Task: estimate the DFT (r2SCAN) result for Pt2CaO6 (space group P-31m, no. 162).
Answer: absolute value of the spin moment μ_S at the Pt site (SOC included) 0.26 μB, absolute value of the spin moment μ_S at the O site (SOC included) 0.15 μB and total spin magnetization with SOC 1.64 μB per formula unit

Q: What does DFT (PBEsol) give for In2CuCoNi2 (space group P3m1, no. 156)?
A: The N(E) within ~0.2 eV of E_F is 0.647 states/eV per atom, the degree of spin polarisation around E_F is -8.55 % and the maximum site-projected spin moment is 0.666 μB.

Task: estimate the DFT (r2SCAN) result for Rb2CaC2O6 (space group R-3m, no. 166).
Answer: energy above hull (E_hull) 0.0 meV atom⁻¹, atomization energy per atom 5.42 eV atom⁻¹ and calculated density 3.41 g/cm3

Task: estimate the hybrid DFT (HSE06) result for electrons in TbAs (space group Fm-3m).
Answer: Seebeck coefficient S at T = 900 K and doping concentration 1e+18 cm⁻³ -13 uV/K, Seebeck coefficient S at T = 900 K and doping concentration 1e+19 cm⁻³ -13 uV/K, Seebeck coefficient S at T = 900 K and doping concentration 1e+20 cm⁻³ -17 uV/K and Seebeck coefficient S at T = 900 K and doping concentration 1e+21 cm⁻³ -36 uV/K

Q: What does DFT (r2SCAN) give for Al2MgCaLi2N4 (space group P-1, no. 2)?
A: The V/N is 11 Å³ per atom.

Q: What does r2SCAN + spin-orbit coupling give for Al3PdFe2 (space group P4/mmm, no. 123)?
A: The Fe orbital moment for magnetization along the c axis is 0.056 μB, the Pd orbital moment for magnetization along the c axis is 0.004 μB, the orbital magnetic moment of iron with spins along the a axis is 0.042 μB and the orbital magnetic moment of palladium with spins along the a axis is 0.010 μB.

Task: estimate the hybrid DFT (HSE06) result for Ti3SeBr4Cl3 (space group P3, no. 143).
Answer: computed direct band gap 2.38 eV

Q: What does HSE06 + spin-orbit coupling give for n-type carriers in ordered CuIn0.5Ga0.5S2 (space group I-42m, no. 121)?
A: The Seebeck coefficient S at T = 900 K and doping concentration 1e+18 cm⁻³ is -423 uV/K, the Seebeck coefficient S at T = 900 K and doping concentration 1e+19 cm⁻³ is -233 uV/K and the Seebeck coefficient S at T = 900 K and doping concentration 1e+20 cm⁻³ is -94 uV/K.

Q: What does DFT-LDA give for V2ZrSeS5 (space group Cm, no. 8)?
A: The N(E) within ~0.2 eV of E_F is 0.605 states/eV per atom, the degree of spin polarisation around E_F is 51.27 % and the maximum site-projected spin moment is 0.840 μB.

Task: estimate the HSE12s result for ZnSr2GeN (space group P2_1/m, no. 11).
Answer: N(E) within ~0.2 eV of E_F 0.405 states/eV per atom

Task: estimate the r2SCAN with HSE06 band edges result for Va_Se in CuSrSbOSe2 (space group P2_1/m, no. 11) (Wyckoff position 2e (0.12, 0.25, 0.86), at the chemical potential limit most favorable to the defect) (remark: further charges may be stable).
Answer: E_form at the VBM (q = +2) 0.10 eV, E_form at the VBM (q = +1) 1.22 eV and E_form at the VBM (q = 0) 1.94 eV

Q: What does r2SCAN+rVV10 and r2SCAN give for ZrHfSeS5 (space group Pm, no. 6)?
A: The strongest IR peak position is 239 cm⁻¹, the IR intensity of the most intense mode is 593 km/mol, the infrared intensity sum is 1856 km/mol and the highest polar LO phonon frequency is 531 cm⁻¹.